compound; space group; case; theory; remark; result
Zn2CdMg2Te5; I-4m2, #119; hole carriers; HSE06 + spin-orbit coupling; -; "S at carrier concentration 1e+18 cm⁻³ and T = 900 K 638 μV K⁻¹; S at carrier concentration 1e+19 cm⁻³ and T = 900 K 441 μV K⁻¹; S at carrier concentration 1e+20 cm⁻³ and T = 900 K 249 μV K⁻¹; S at carrier concentration 1e+21 cm⁻³ and T = 900 K 90 μV K⁻¹"
InCu4Tb; F-43m, #216; conduction-band electrons; DFT-HSE06; -; "S at carrier concentration 1e+18 cm⁻³ and T = 900 K 24 μV K⁻¹; S at carrier concentration 1e+19 cm⁻³ and T = 900 K 18 μV K⁻¹; S at carrier concentration 1e+20 cm⁻³ and T = 900 K -32 μV K⁻¹"
GaInMgSe4; I-4, #82; conduction-band electrons; r²SCAN + spin-orbit coupling; -; "S at carrier concentration 1e+18 cm⁻³ and T = 900 K -445 μV K⁻¹; S at carrier concentration 1e+19 cm⁻³ and T = 900 K -253 μV K⁻¹; S at carrier concentration 1e+20 cm⁻³ and T = 900 K -99 μV K⁻¹"
SnZrTe; P4/nmm, #129; conduction-band electrons; HSE06 + spin-orbit coupling; -; "S at carrier concentration 1e+18 cm⁻³ and T = 900 K 23 μV K⁻¹; S at carrier concentration 1e+19 cm⁻³ and T = 900 K 22 μV K⁻¹; S at carrier concentration 1e+20 cm⁻³ and T = 900 K 16 μV K⁻¹"
cubic carnegieite AlNaSiO4; -; hole carriers; r²SCAN + spin-orbit coupling; The holes are so heavy that they may hop rather than move in bands, which the calculation assumes; "S at carrier concentration 1e+18 cm⁻³ and T = 900 K 887 μV K⁻¹; S at carrier concentration 1e+19 cm⁻³ and T = 900 K 688 μV K⁻¹; S at carrier concentration 1e+20 cm⁻³ and T = 900 K 490 μV K⁻¹; S at carrier concentration 1e+21 cm⁻³ and T = 900 K 290 μV K⁻¹"
Ba3YScS6; R-3c; electrons; r²SCAN + spin-orbit coupling; -; "S at carrier concentration 1e+18 cm⁻³ and T = 900 K -722 μV K⁻¹; S at carrier concentration 1e+19 cm⁻³ and T = 900 K -524 μV K⁻¹; S at carrier concentration 1e+20 cm⁻³ and T = 900 K -324 μV K⁻¹; S at carrier concentration 1e+21 cm⁻³ and T = 900 K -112 μV K⁻¹"
Cs3CdH5; I4/mcm; holes; r²SCAN + spin-orbit coupling; -; "S at carrier concentration 1e+18 cm⁻³ and T = 900 K 628 μV K⁻¹; S at carrier concentration 1e+19 cm⁻³ and T = 900 K 430 μV K⁻¹; S at carrier concentration 1e+20 cm⁻³ and T = 900 K 238 μV K⁻¹; S at carrier concentration 1e+21 cm⁻³ and T = 900 K 77 μV K⁻¹"
TbTaO4; P2/c; holes; DFT-HSE06; -; "S at carrier concentration 1e+18 cm⁻³ and T = 900 K 800 μV K⁻¹; S at carrier concentration 1e+19 cm⁻³ and T = 900 K 602 μV K⁻¹; S at carrier concentration 1e+20 cm⁻³ and T = 900 K 406 μV K⁻¹; S at carrier concentration 1e+21 cm⁻³ and T = 900 K 227 μV K⁻¹"
WSc2Ba3O9; P-3m1, #164; hole carriers; r²SCAN + spin-orbit coupling; -; "S at carrier concentration 1e+18 cm⁻³ and T = 900 K 848 μV K⁻¹; S at carrier concentration 1e+19 cm⁻³ and T = 900 K 650 μV K⁻¹; S at carrier concentration 1e+20 cm⁻³ and T = 900 K 452 μV K⁻¹; S at carrier concentration 1e+21 cm⁻³ and T = 900 K 255 μV K⁻¹"
GeOF2; Pnna, #52; conduction-band electrons; HSE06 + spin-orbit coupling; -; "S at carrier concentration 1e+18 cm⁻³ and T = 900 K -574 μV K⁻¹; S at carrier concentration 1e+19 cm⁻³ and T = 900 K -377 μV K⁻¹; S at carrier concentration 1e+20 cm⁻³ and T = 900 K -189 μV K⁻¹"
BeO; P42/mnm; electrons; r²SCAN + spin-orbit coupling; -; "S at carrier concentration 1e+18 cm⁻³ and T = 900 K -568 μV K⁻¹; S at carrier concentration 1e+19 cm⁻³ and T = 900 K -371 μV K⁻¹; S at carrier concentration 1e+20 cm⁻³ and T = 900 K -184 μV K⁻¹"
bismuth copper oxytelluride; P4/nmm, #129; hole carriers; HSE06 + spin-orbit coupling; -; "S at carrier concentration 1e+18 cm⁻³ and T = 900 K -40 μV K⁻¹; S at carrier concentration 1e+19 cm⁻³ and T = 900 K -10 μV K⁻¹; S at carrier concentration 1e+20 cm⁻³ and T = 900 K 190 μV K⁻¹; S at carrier concentration 1e+21 cm⁻³ and T = 900 K 128 μV K⁻¹"
Rb3Au3Sb2; R-3m; holes; HSE06 + spin-orbit coupling; -; "S at carrier concentration 1e+18 cm⁻³ and T = 900 K 718 μV K⁻¹; S at carrier concentration 1e+19 cm⁻³ and T = 900 K 521 μV K⁻¹; S at carrier concentration 1e+20 cm⁻³ and T = 900 K 323 μV K⁻¹; S at carrier concentration 1e+21 cm⁻³ and T = 900 K 134 μV K⁻¹"
Ag3SeO4F; P-43m, #215; hole carriers; HSE06 + spin-orbit coupling; -; "S at carrier concentration 1e+18 cm⁻³ and T = 900 K 844 μV K⁻¹; S at carrier concentration 1e+19 cm⁻³ and T = 900 K 646 μV K⁻¹; S at carrier concentration 1e+20 cm⁻³ and T = 900 K 448 μV K⁻¹; S at carrier concentration 1e+21 cm⁻³ and T = 900 K 259 μV K⁻¹"
cubic calcium titanium oxide; -; hole carriers; HSE06 + spin-orbit coupling; -; "S at carrier concentration 1e+18 cm⁻³ and T = 900 K 837 μV K⁻¹; S at carrier concentration 1e+19 cm⁻³ and T = 900 K 639 μV K⁻¹; S at carrier concentration 1e+20 cm⁻³ and T = 900 K 441 μV K⁻¹; S at carrier concentration 1e+21 cm⁻³ and T = 900 K 245 μV K⁻¹"
Ag2BeSnTe4; I-42m; holes; r²SCAN + spin-orbit coupling; The undoped crystal's own electrons and holes change the coefficient by 10 μV/K or more up to 10²⁰ per cm³ at 300 K, up to 10²⁰ at 600 K and up to 10²¹ at 900 K, and the second set's often at heavier doping and lower temperature too. Those values, of which some even have their sign reversed, hang on the overlap, and on giving electrons and holes the same relaxation time. r2SCAN can close a real gap; "S at carrier concentration 1e+18 cm⁻³ and T = 900 K -9 μV K⁻¹; S at carrier concentration 1e+19 cm⁻³ and T = 900 K -6 μV K⁻¹; S at carrier concentration 1e+20 cm⁻³ and T = 900 K 27 μV K⁻¹; S at carrier concentration 1e+21 cm⁻³ and T = 900 K 104 μV K⁻¹"